Task: estimate the DFT-r2SCAN result for Sr2Ni4BiSb3 (P-4m2).
Answer: wavelength (dip in reflectance) 460 nm and reflectance (dip in reflectance) 30 %

Q: What does DFT-r2SCAN give for tetragonal ZrNiPdAl5 (I4mm, No. 107)?
A: The wavelength (dip in reflectance) is 430 nm and the reflectance (dip in reflectance) is 48 %.

Q: What does DFT-r2SCAN give for orthorhombic ScCuZn (Amm2, No. 38)?
A: The wavelength (dip in reflectance) is 410 nm and the reflectance (dip in reflectance) is 39 %.

Task: estimate the DFT-r2SCAN result for hexagonal TiAgAl6 (P-6m2, No. 187).
Answer: wavelength (dip in reflectance) 460 nm and reflectance (dip in reflectance) 63 %

Q: What does DFT-r2SCAN give for hexagonal Ba2Pd6P3 (P-62m, No. 189)?
A: The wavelength (dip in reflectance) is 580 nm and the reflectance (dip in reflectance) is 43 %.

Q: What does DFT-r2SCAN give for orthorhombic La2Ga3Al (Fmmm, No. 69)?
A: The wavelength (dip in reflectance) is 580 nm and the reflectance (dip in reflectance) is 44 %.

Q: What does DFT-r2SCAN give for monoclinic Y3Mg2In4 (C2/m, No. 12)?
A: The wavelength (dip in reflectance) is 440 nm and the reflectance (dip in reflectance) is 48 %.

Q: What does r2SCAN+rVV10 give for rhombohedral Y8CTe3Se3 (R-3m, No. 166)?
A: The wavelength (dip in reflectance) is 410 nm and the reflectance (dip in reflectance) is 19 %.

Q: What does DFT-r2SCAN give for orthorhombic Sc6Ru5Ga (Immm, No. 71)?
A: The wavelength (dip in reflectance) is 440 nm and the reflectance (dip in reflectance) is 40 %.

Task: estimate the r2SCAN+rVV10 result for rhombohedral LaYTeS (R3m, No. 160).
Answer: wavelength (dip in reflectance) 500 nm and reflectance (dip in reflectance) 18 %

Task: estimate the r2SCAN+rVV10 result for orthorhombic ScTe3 (Cmcm, No. 63).
Answer: wavelength (dip in reflectance) 400 nm and reflectance (dip in reflectance) 47 %

Task: estimate the DFT-r2SCAN result for monoclinic AgGaAl (C2/m, No. 12).
Answer: wavelength (dip in reflectance) 610 nm and reflectance (dip in reflectance) 72 %

Task: estimate the DFT-r2SCAN result for tetragonal Fe5Rh2Pt (I4/mmm, No. 139).
Answer: wavelength (dip in reflectance) 570 nm and reflectance (dip in reflectance) 54 %

Q: What does DFT-r2SCAN give for Ti3Nb (I4/mmm)?
A: The wavelength (dip in reflectance) is 460 nm and the reflectance (dip in reflectance) is 51 %.

Task: estimate the DFT-r2SCAN result for tetragonal Co2NbIn (P4/mmm, No. 123).
Answer: wavelength (dip in reflectance) 400 nm and reflectance (dip in reflectance) 50 %

Q: What does DFT-r2SCAN give for hexagonal ScNi6Ge6 (P6/mmm, No. 191)?
A: The wavelength (dip in reflectance) is 390 nm and the reflectance (dip in reflectance) is 42 %.